- Ca₂Au₅Ge₂ (No. 123): r²SCAN field gradient Vzz (Ge) 7.23 ×10²¹ V/m², field gradient's asymmetry (Ge) 0.00, quadrupole coupling size (Ge) 34.2 MHz, highest NQR line (Ge) 5.71 MHz
- InSb₂S₄I (No. 12): r2SCAN+SOC valence spin splitting 0.00 meV, valence spin splitting coefficient α 0.00 eV Å, conduction spin splitting 0.00 meV, conduction spin splitting coefficient α 0.00 eV Å
- TiVO₃ (No. 148): r²SCAN shear modulus 90 GPa, Young's modulus 236 GPa
- Ag₂ZnSiS₂Se₂ (No. 5): vdW-DF3-opt2 (remark: doubtful: it includes the strain energy of another functional's geometry) energy of formation -0.42 eV/atom